Cs8N21OH (space group Pmm2, no. 25) was studied in r²SCAN, where its self-trapping energy of the hole polaron equals 1.08 eV and its self-trapped hole (STH) level above Ev equals 2.17 eV.